- Cs3ZnCl5 in I4/mcm: HSE06 theoretical energy gap 5.88 eV
- Nb2Pt in I4/mcm, at the lattice parameters of Nb2Co: PBEsol intrinsic resistivity at 300 K 51.7 μΩ·cm